1. GeIn2Te4 [R3m]: r2SCAN+rVV10 volume of the unit cell (hexagonal axes) 628.2 Å³, number of atoms in the cell 21
2. ZrZnAg [P4/nmm]: DFT (LDA) conventional cell volume (6 atoms) 102.1 Å³, volume per atom 17.02 Å³
3. Ti<sub>2</sub>Al<sub>3</sub>NaO<sub>9</sub> [P-3]: DFT-r2SCAN conventional cell volume 295.5 Å³, number of atoms in the cell 30
4. PdNiMg<sub>2</sub> [P4/mmm]: DFT-r2SCAN volume of the unit cell (Z = 1) 58.96 Å³, volume per atom 14.74 Å³
5. Mn<sub>4</sub>MgO<sub>4</sub>F<sub>6</sub> [P1]: r2SCAN+U unit cell volume (15 atoms) 172.2 Å³
6. Nb<sub>4</sub>Ca<sub>3</sub>O<sub>12</sub>F<sub>2</sub> [C2/c]: DFT-r2SCAN unit cell volume (Z = 4) 1063 Å³
7. AlTiBi<sub>2</sub>O<sub>6</sub> [P4/mmm]: DFT-PBE cell volume V 118.9 Å³, number of atoms in the cell 10
8. C7H11NO4S [P-1]: r2SCAN+rVV10 unit cell volume 422.9 Å³, number of atoms in the cell 48
9. AgCl [P6<sub>3</sub>/mmc]: r2SCAN+rVV10 unit cell volume (Z = 2) 84.08 Å³, volume per atom 21.02 Å³
10. NbVO5 [P21/c]: DFT-r2SCAN unit cell volume 910.6 Å³, number of atoms in the cell 56
11. AuWHf<sub>2</sub> [Cmmm]: r2SCAN+D3(BJ) unit cell volume (Z = 2) 148.5 Å³
12. CaNaSb<sub>3</sub>O<sub>9</sub> [R-3]: DFT-PBEsol volume of the conventional unit cell (hexagonal axes, Z = 6) 1118 Å³
13. Cs4Au2BiP [Amm2]: r2SCAN+rVV10 unit cell volume 611.4 Å³, number of atoms in the cell 16, volume per atom 38.21 Å³
14. CsH<sub>2</sub>P [Cm]: DFT-PBEsol conventional cell volume (Z = 2) 166.2 Å³
15. Al<sub>4</sub>PAsSb<sub>2</sub> [Cm]: TM conventional cell volume (16 atoms) 400.0 Å³, volume per atom 25.00 Å³
16. In<sub>5</sub>ScLu<sub>4</sub> [P4/mmm]: PET-OMat-S (machine-learned potential) (remark: doubtful: it relaxed to a cell whose proportions differ from the given one's by over 8%) unit cell volume 247.1 Å³, number of formula units Z 1
17. IrW<sub>2</sub>Ta<sub>2</sub> [I4/mmm]: PET-OMat-S (machine-learned potential) volume of the unit cell 166.7 Å³, number of atoms in the cell 10
18. MnGeS<sub>3</sub> [P2<sub>1</sub>/c]: r2SCAN+rVV10 volume of the unit cell (20 atoms) 478.4 Å³, volume per atom 23.92 Å³
19. Zr<sub>2</sub>HfEuN<sub>4</sub> [R3m]: DFT-r2SCAN cell volume (hexagonal axes, 24 atoms) 308.6 Å³
20. Si<sub>2</sub>CGe [Fmm2]: DFT-PBEsol unit-cell volume 260.4 Å³, number of formula units Z 4
21. Ba<sub>2</sub>SbBSe<sub>5</sub> [P2<sub>1</sub>/m]: r2SCAN+rVV10 unit cell volume 545.8 Å³, number of formula units Z 2, volume per atom 30.32 Å³
22. MoSTe [Pmmn]: r2SCAN+D3(BJ)-ATM unit cell volume 268.0 Å³, number of atoms in the cell 12
23. ZnBeRh<sub>2</sub> [P4/mmm]: DFT-r2SCAN unit-cell volume 47.88 Å³, number of atoms in the cell 4, volume per atom 11.97 Å³
24. TaMo [Pm-3m]: DFT-PBE volume of the unit cell (Z = 1) 33.52 Å³, volume per atom 16.76 Å³
25. SnV [I4/mmm]: SG4 cell volume V 148.9 Å³, number of formula units Z 4
26. Cu<sub>4</sub>Ru<sub>5</sub>Ti<sub>6</sub> [I4/mmm]: DFT-r2SCAN unit cell volume 414.0 Å³, number of formula units Z 2, volume per atom 13.80 Å³
27. Cu<sub>2</sub>AgNaBa<sub>2</sub>O<sub>4</sub> [P-1]: DFT-r2SCAN conventional cell volume 180.2 Å³, number of atoms in the cell 10, volume per atom 18.02 Å³
28. LaNiC2 [Amm2]: optB86b-vdW cell volume V (Z = 2) 110.2 Å³, volume per atom 13.77 Å³
29. NbAu<sub>3</sub>SeTe<sub>3</sub> [R3m]: DFT-PBEsol conventional cell volume (hexagonal axes, 24 atoms) 694.5 Å³
30. CuCsC<sub>2</sub> [P4/mmm]: r2SCAN+D3(BJ) unit cell volume 111.1 Å³, number of atoms in the cell 4
31. ordered Si<sub>0.75</sub>Ge<sub>0.25</sub>O<sub>2</sub> [C2]: DFT-PBE unit cell volume (24 atoms) 368.8 Å³
32. ZnMoNb<sub>2</sub> [P4/mmm]: BEEF-vdW conventional cell volume (4 atoms) 66.82 Å³